{"formula": "Bi2Te2S", "sg": "No. 160", "xc": "r2SCAN+rVV10", "electron density of states mass [m_e]": 0.62, "effective density of conduction states at 300 K [per cm³]": 1.2e+19, "distance to the next conduction band [eV]": 0.34, "hole mass [m_e]": 0.58, "hole density of states mass [m_e]": 1.6, "effective density of valence states at 300 K [per cm³]": 5.1e+19}
{"formula": "ScAgNa2F6", "sg": "No. 146", "xc": "r2SCAN meta-GGA", "electron density of states mass [m_e]": 0.66, "effective density of conduction states at 300 K [per cm³]": 1.4e+19, "distance to the next conduction band [eV]": 1.54, "hole mass [m_e]": 31, "hole density of states mass [m_e]": 34, "effective density of valence states at 300 K [per cm³]": 4.9e+21}
{"formula": "CeSCl", "sg": "No. 61", "xc": "r2SCAN+rVV10", "electron density of states mass [m_e]": 22, "effective density of conduction states at 300 K [per cm³]": 2.6e+21, "distance to the next conduction band of its spin [eV]": 0.00, "distance to the conduction bottom of the other spin [eV]": 0.60, "hole mass [m_e]": 8.2, "hole density of states mass [m_e]": 3.9}
{"formula": "C24H22CoN8O4S2", "sg": "No. 2", "xc": "r2SCAN+rVV10", "electron density of states mass [m_e]": 4.1, "effective density of conduction states at 300 K [per cm³]": 2.1e+20, "distance to the next conduction band of its spin [eV]": 0.02, "distance to the conduction bottom of the other spin [eV]": 0.04, "hole mass [m_e]": 49, "hole density of states mass [m_e]": 8.9}
{"formula": "GdTlNa2O4", "sg": "No. 69", "xc": "r2SCAN meta-GGA", "electron density of states mass [m_e]": 0.37, "effective density of conduction states at 300 K [per cm³]": 5.6e+18, "distance to the next conduction band of its spin [eV]": 3.04, "hole mass [m_e]": 3.5, "hole density of states mass [m_e]": 5.6, "effective density of valence states at 300 K [per cm³]": 3.3e+20}
{"formula": "Ti6O11(OH)2", "sg": "C2/m", "xc": "r2SCAN meta-GGA", "electron density of states mass [m_e]": 12, "effective density of conduction states at 300 K [per cm³]": 1.1e+21, "distance to the next conduction band [eV]": 0.05, "hole mass [m_e]": 13, "hole density of states mass [m_e]": 17, "effective density of valence states at 300 K [per cm³]": 1.8e+21}
{"formula": "Hg3FrCl7", "sg": "No. 12", "xc": "r2SCAN+rVV10", "electron density of states mass [m_e]": 0.53, "effective density of conduction states at 300 K [per cm³]": 9.7e+18, "distance to the next conduction band [eV]": 1.26, "hole mass [m_e]": 2.8, "hole density of states mass [m_e]": 6.5, "effective density of valence states at 300 K [per cm³]": 4.1e+20}
{"formula": "AgTaO3", "sg": "Pnma", "xc": "r2SCAN meta-GGA", "electron density of states mass [m_e]": 1.5, "effective density of conduction states at 300 K [per cm³]": 4.8e+19, "distance to the next conduction band [eV]": 0.00, "hole mass [m_e]": 4.3, "hole density of states mass [m_e]": 15, "effective density of valence states at 300 K [per cm³]": 1.4e+21}
{"formula": "potassium metaarsenate", "sg": "No. 2", "xc": "r2SCAN meta-GGA", "electron density of states mass [m_e]": 0.63, "effective density of conduction states at 300 K [per cm³]": 1.2e+19, "distance to the next conduction band [eV]": 0.96, "hole mass [m_e]": 17, "hole density of states mass [m_e]": 16, "effective density of valence states at 300 K [per cm³]": 1.6e+21}
{"formula": "HfCs2Cl2F4", "sg": "No. 12", "xc": "r2SCAN+rVV10", "electron density of states mass [m_e]": 4.3, "effective density of conduction states at 300 K [per cm³]": 2.2e+20, "distance to the next conduction band [eV]": 0.00, "hole mass [m_e]": 3.7, "hole density of states mass [m_e]": 7.7, "effective density of valence states at 300 K [per cm³]": 5.4e+20}
{"formula": "Al2BiSbO8", "sg": "No. 65", "xc": "r2SCAN meta-GGA", "electron density of states mass [m_e]": 0.26, "effective density of conduction states at 300 K [per cm³]": 3.4e+18, "distance to the next conduction band [eV]": 3.65, "hole mass [m_e]": 1.5, "hole density of states mass [m_e]": 1.4, "effective density of valence states at 300 K [per cm³]": 4.3e+19}
{"formula": "Zn3K2F8", "sg": "No. 12", "xc": "r2SCAN meta-GGA", "electron density of states mass [m_e]": 0.57, "effective density of conduction states at 300 K [per cm³]": 1.1e+19, "distance to the next conduction band [eV]": 3.76, "hole mass [m_e]": 7.1, "hole density of states mass [m_e]": 8.8, "effective density of valence states at 300 K [per cm³]": 6.6e+20}
{"formula": "Rb2KNpS4", "sg": "P2/m", "xc": "r2SCAN+rVV10", "electron density of states mass [m_e]": 6.6, "effective density of conduction states at 300 K [per cm³]": 4.3e+20, "distance to the next conduction band of its spin [eV]": 0.02, "hole mass [m_e]": 3.6, "hole density of states mass [m_e]": 5.2, "effective density of valence states at 300 K [per cm³]": 3e+20}
{"formula": "Sn4Te3S", "sg": "No. 31", "xc": "r2SCAN+rVV10", "electron density of states mass [m_e]": 0.67, "effective density of conduction states at 300 K [per cm³]": 1.4e+19, "distance to the next conduction band [eV]": 0.00, "hole mass [m_e]": 0.29, "hole density of states mass [m_e]": 0.71, "effective density of valence states at 300 K [per cm³]": 1.5e+19}
{"formula": "Ni2TlSbO6", "sg": "No. 146", "xc": "r2SCAN+U", "electron density of states mass [m_e]": 0.26, "effective density of conduction states at 300 K [per cm³]": 3.3e+18, "distance to the next conduction band of its spin [eV]": 3.08, "distance to the conduction bottom of the other spin [eV]": 0.00, "hole mass [m_e]": 7.2, "hole density of states mass [m_e]": 13}
{"formula": "ZnBiCa2O5", "sg": "No. 36", "xc": "r2SCAN meta-GGA", "electron density of states mass [m_e]": 2.2, "effective density of conduction states at 300 K [per cm³]": 8.1e+19, "distance to the next conduction band of its spin [eV]": 0.00, "hole mass [m_e]": 7.4, "hole density of states mass [m_e]": 12, "effective density of valence states at 300 K [per cm³]": 1.1e+21}
{"formula": "RaH2SiP4O14", "sg": "No. 2", "xc": "r2SCAN meta-GGA", "electron density of states mass [m_e]": 0.51, "effective density of conduction states at 300 K [per cm³]": 9.2e+18, "distance to the next conduction band [eV]": 1.74, "hole mass [m_e]": 8.4, "hole density of states mass [m_e]": 12, "effective density of valence states at 300 K [per cm³]": 1e+21}
{"formula": "U3ZnK4N8", "sg": "No. 166", "xc": "r2SCAN meta-GGA", "electron density of states mass [m_e]": 2.3, "effective density of conduction states at 300 K [per cm³]": 8.5e+19, "distance to the next conduction band [eV]": 0.32, "hole mass [m_e]": 1.7, "hole density of states mass [m_e]": 4.5, "effective density of valence states at 300 K [per cm³]": 2.4e+20}
{"formula": "silver lead pyrophosphate", "sg": "No. 2", "xc": "r2SCAN meta-GGA", "electron density of states mass [m_e]": 1.7, "effective density of conduction states at 300 K [per cm³]": 5.5e+19, "distance to the next conduction band [eV]": 1.49, "hole mass [m_e]": 6.9, "hole density of states mass [m_e]": 8.1, "effective density of valence states at 300 K [per cm³]": 5.8e+20}
{"formula": "Li7N2Cl", "sg": "R-3m", "xc": "r2SCAN meta-GGA", "electron density of states mass [m_e]": 1.0, "effective density of conduction states at 300 K [per cm³]": 2.5e+19, "distance to the next conduction band [eV]": 1.63, "hole mass [m_e]": 1.6, "hole density of states mass [m_e]": 3.8, "effective density of valence states at 300 K [per cm³]": 1.9e+20}
{"formula": "strontium selenide", "sg": "No. 194", "xc": "r2SCAN+rVV10", "electron density of states mass [m_e]": 1.1, "effective density of conduction states at 300 K [per cm³]": 3e+19, "distance to the next conduction band [eV]": 1.41, "hole mass [m_e]": 0.78, "hole density of states mass [m_e]": 1.2, "effective density of valence states at 300 K [per cm³]": 3.3e+19}
{"formula": "SrSn2Br6·5H2O", "sg": "No. 15", "xc": "r2SCAN+rVV10", "electron density of states mass [m_e]": 4.5, "effective density of conduction states at 300 K [per cm³]": 2.4e+20, "distance to the next conduction band [eV]": 0.07, "hole mass [m_e]": 4.0, "hole density of states mass [m_e]": 5.7, "effective density of valence states at 300 K [per cm³]": 3.4e+20}
{"formula": "NpMgCa2O6", "sg": "No. 14", "xc": "r2SCAN meta-GGA", "electron density of states mass [m_e]": 9.3, "effective density of conduction states at 300 K [per cm³]": 7.1e+20, "distance to the next conduction band of its spin [eV]": 0.00, "distance to the conduction bottom of the other spin [eV]": 0.09, "hole density of states mass [m_e]": 34, "effective density of valence states at 300 K [per cm³]": 5.1e+21}
{"formula": "CdK2GeTe4", "sg": "No. 121", "xc": "r2SCAN+rVV10", "electron density of states mass [m_e]": 0.32, "effective density of conduction states at 300 K [per cm³]": 4.5e+18, "distance to the next conduction band [eV]": 2.72, "hole mass [m_e]": 0.73, "hole density of states mass [m_e]": 2.1, "effective density of valence states at 300 K [per cm³]": 7.6e+19}
{"formula": "EuTi(BO3)2", "sg": "R-3", "xc": "r2SCAN meta-GGA", "electron density of states mass [m_e]": 4.2, "effective density of conduction states at 300 K [per cm³]": 2.1e+20, "distance to the next conduction band of its spin [eV]": 0.00, "distance to the conduction bottom of the other spin [eV]": 0.31, "hole mass [m_e]": 27, "hole density of states mass [m_e]": 22}
{"formula": "CsInF4·2H2O", "sg": "C2/c", "xc": "r2SCAN meta-GGA", "electron density of states mass [m_e]": 0.56, "effective density of conduction states at 300 K [per cm³]": 1e+19, "distance to the next conduction band [eV]": 1.86, "hole mass [m_e]": 9.2, "hole density of states mass [m_e]": 7.2, "effective density of valence states at 300 K [per cm³]": 4.9e+20}
{"formula": "C15H22O2", "sg": "No. 4", "xc": "r2SCAN+rVV10", "electron density of states mass [m_e]": 8.9, "effective density of conduction states at 300 K [per cm³]": 6.7e+20, "distance to the next conduction band [eV]": 0.16, "hole mass [m_e]": 14, "hole density of states mass [m_e]": 16, "effective density of valence states at 300 K [per cm³]": 1.6e+21}
{"formula": "C8H18Cl2N6O4Pt", "sg": "No. 2", "xc": "r2SCAN+rVV10", "electron density of states mass [m_e]": 12, "effective density of conduction states at 300 K [per cm³]": 9.9e+20, "distance to the next conduction band [eV]": 0.36, "hole mass [m_e]": 4.5, "hole density of states mass [m_e]": 6.2, "effective density of valence states at 300 K [per cm³]": 3.9e+20}
{"formula": "GaI2Cl", "sg": "No. 2", "xc": "r2SCAN+rVV10", "electron density of states mass [m_e]": 1.3, "effective density of conduction states at 300 K [per cm³]": 3.5e+19, "distance to the next conduction band [eV]": 0.66, "hole mass [m_e]": 3.3, "hole density of states mass [m_e]": 5.2, "effective density of valence states at 300 K [per cm³]": 2.9e+20}
{"formula": "RhKP4O12", "sg": "No. 12", "xc": "r2SCAN meta-GGA", "electron density of states mass [m_e]": 12, "effective density of conduction states at 300 K [per cm³]": 9.9e+20, "distance to the next conduction band [eV]": 0.00, "hole mass [m_e]": 9.4, "hole density of states mass [m_e]": 15, "effective density of valence states at 300 K [per cm³]": 1.4e+21}
{"formula": "CsSb4O6I", "sg": "No. 191", "xc": "r2SCAN+rVV10", "electron density of states mass [m_e]": 1.1, "effective density of conduction states at 300 K [per cm³]": 2.9e+19, "distance to the next conduction band [eV]": 0.00, "hole mass [m_e]": 0.86, "hole density of states mass [m_e]": 2.5, "effective density of valence states at 300 K [per cm³]": 9.8e+19}
{"formula": "C7H8N2O2", "sg": "No. 2", "xc": "r2SCAN+rVV10", "electron density of states mass [m_e]": 8.2, "effective density of conduction states at 300 K [per cm³]": 5.9e+20, "distance to the next conduction band [eV]": 0.08, "hole mass [m_e]": 4.0, "hole density of states mass [m_e]": 5.0, "effective density of valence states at 300 K [per cm³]": 2.8e+20}